At the HSE06+D3 level, MgTe (#216) shows a net moment per formula unit of 0.00 μB.